C₈CoLa₆Rh (P1̄) was studied in MS-PBEl, where its unit cell volume equals 278.2 Å³ and its number of atoms in the cell equals 16.

N₃TiZr₂ (P2/m) was studied in PET-OMAD-S (machine-learned potential), where its unit-cell volume (12 atoms) equals 132.2 Å³.

Within r2SCAN, GePtSc₂ (Fm3̄m) is found to have a unit cell volume of 293.4 Å³ and a number of atoms in the cell of 16.

cristobalite-type BPO4 (I-4) was studied in PET-OMAD-S (machine-learned potential), where its cell volume V equals 128.5 Å³ and its number of atoms in the cell equals 12.

AsISe (P2₁/c) was studied in r2SCAN+rVV10, where its conventional cell volume equals 360.4 Å³, its number of formula units Z equals 4 and its volume per atom equals 30.03 Å³.

Within r2SCAN, Ca2Zn2TiN4 (R-3m) is found to have a unit cell volume (hexagonal axes, 27 atoms) of 322.4 Å³.

Within r2SCAN+rVV10, BBi₃Th₅ (P6₃/mcm) is found to have a cell volume V (Z = 2) of 510.7 Å³.

Within r2SCAN, BaMn₄P₄Y (P4/mmm) is found to have a volume of the conventional unit cell (Z = 1) of 184.0 Å³.